First-principles data

Formula	Symmetry	System	Functional	Remark	Result
BaF$_3$O$_2$	P$\bar{1}$, triclinic	-	r²SCAN+rVV10	-	vibrational free energy (50 K) 49 meV/atom; vibrational free energy (100 K) 45 meV/atom; vibrational free energy (200 K) 27 meV/atom; vibrational free energy (298 K) -1 meV/atom; vibrational free energy (600 K) -126 meV/atom; vibrational free energy (1000 K) -349 meV/atom
Ba4MnFeTa2O12	P42/mmc	-	HSE06	-	mean altermagnetic splitting in HSE06 0.195 eV
BaMoO$_6$P	P312, trigonal	-	N12	-	volume 13.4 Å³ per atom
In$_8$Mg$_3$Sr$_3$	Immm, orthorhombic	-	r2SCAN	-	mean Bader charge (Sr) 1.33 e; mean Bader charge (Mg) 1.07 e; mean Bader charge (In) -0.90 e
H$_3$LiO$_5$S	Pna2$_1$, orthorhombic	Eu$_{Li}$ center	r²SCAN with HSE06 band edges	further charges may be stable	transition level above valence band (+2/+1) 2.40 eV; transition level below conduction band (+2/+1) 5.29 eV; transition level above valence band (+1/0) 6.99 eV; transition level below conduction band (+1/0) 0.71 eV
CdI2-type vanadous chloride	P$\bar{3}$m1, trigonal	T/K = 600	r²SCAN+U+rVV10	-	median free path (heat carriers) 15 nm; median speed (heat carriers) 2.7 km/s; median lifetime (heat carriers) 4.6 ps
MgCd4Te5	R3m	+2.25% uniaxial strain along [1-100], other dimensions held	PBEsol	-	lowest optical phonon at the zone centre (negative if imaginary) 20.92 cm⁻¹
AuB$_2$Nb$_2$	Cmmm, orthorhombic	-	r2SCAN	-	resistivity times mean free path along worst axis 24.5 ×10⁻¹⁶ Ω m²
Co2PdPt	P4/nmm	-	r2SCAN	-	site moments (Pd) 0.31 μB; site moments (Pt) 0.35 μB
As$_3$Ge$_5$Pt$_8$Se$_8$	P1, triclinic	-	r2SCAN	-	volume 18.9 Å³ per atom
matlockite-type SrBrF	P4/nmm	-	r2SCAN	-	rms displacement at 298 K (Sr, c) 0.117 Å; rms displacement at 298 K (Sr, perpendicular to c) 0.092 Å; rms displacement at 298 K (Br, c) 0.119 Å; rms displacement at 298 K (Br, perpendicular to c) 0.112 Å; rms displacement at 298 K (F, c) 0.116 Å; rms displacement at 298 K (F, perpendicular to c) 0.104 Å
Co$_3$Fe$_7$	P3m1, trigonal	-	PBEsol	doubtful: it relaxed to a cell whose proportions differ from the given one's by over 8%	density of states within about 0.2 eV of the Fermi level 1.229 states/eV per atom; spin polarisation near the Fermi level -3.17 %; largest spin moment on one atom 1.491 μB
Bi$_2$S$_5$	P$\bar{1}$, triclinic	-	r²SCAN+rVV10	-	calculated band gap 1.41 eV
Cs2NiF5	P4/mmm	-2.4% uniaxial strain along [001]	PBEsol	-	highest zone-centre vibration of the computed cell 565.0 cm⁻¹; largest spin moment on one atom 0.574 μB; energy relative to the unstrained cell 2.558 meV/atom; uniaxial stress, positive in tension -1.714 GPa
glassy SiO$_2$-Na$_2$O-B$_2$O$_3$ (molar ratio 74.2:20.8:5)	-	-	r²SCAN+rVV10	a learned potential made the glass	electronic dielectric constant 2.19; static dielectric constant 5.74
Cd$_4$NaP$_3$	R$\bar{3}$m, rhombohedral	holes	r²SCAN + SOC	The undoped crystal's own electrons and holes change the coefficient by 10 μV/K or more up to 10¹⁸ per cm³ at 600 K and up to 10¹⁹ at 900 K, and the second set's often at heavier doping and lower temperature too. Those values, of which some even have their sign reversed, hang on the gap, and on giving electrons and holes the same relaxation time. r2SCAN usually makes a gap too narrow. HSE06 gives these bands a gap of 0.65 eV	Seebeck coefficient at 300 K (doping 1e+18 per cm³) 486 μV/K; Seebeck coefficient at 300 K (doping 1e+19 per cm³) 294 μV/K; Seebeck coefficient at 300 K (doping 1e+20 per cm³) 123 μV/K; Seebeck coefficient at 300 K (doping 1e+21 per cm³) 38 μV/K
Er3CuGeS7	P63	-	HSE06	4f levels left out	calculated band gap 2.76 eV
P$_3$Tc$_2$	C2/m, monoclinic	-	MACE-MPA-0 (machine-learned potential)	-	volume 14.2 Å³ per atom
Ni$_2$YZn$_{10}$	Cmcm, orthorhombic	-	r2SCAN	-	electrons per atom (filled shells, Y 4d) 2.9; band centre from the Fermi level (filled shells, Y 4d) -2.31 eV; electrons per atom (filled shells, Ni 3d) 9.1; band centre from the Fermi level (filled shells, Ni 3d) -1.80 eV; electrons per atom (filled shells, Zn 3d) 10; band centre from the Fermi level (filled shells, Zn 3d) -7.60 eV
CuHf$_3$Mn$_2$	P4/mmm, tetragonal	-	r²SCAN + SOC	-	magnetic anisotropy constant 17.5 MJ/m³; magnetic anisotropy energy 5.8 meV per magnetic atom; magnetic anisotropy field 89 T; magnetic hardness parameter 9.45; bound on the energy product 49 kJ/m³; spin magnetisation 0.50 T
CaLuSSe	R3m, rhombohedral	-	PBEsol	-	volume 21.5 Å³ per atom
FeH$_6$Li$_3$Na	R$\bar{3}$m, rhombohedral	-	r2SCAN	-	hole mass (in the ab plane) 10 m_e; hole mass (along c) 6.7 m_e
AgCl$_8$Na$_2$Os	P2/m, monoclinic	-	r²SCAN+rVV10	-	distance to the next valence band of its spin 0.49 eV
Sr2YSbO6	Fm-3m	-	r2SCAN	-	elastic constant (C11) 306 GPa; elastic constant (C12) 68.0 GPa; elastic constant (C44) 52.4 GPa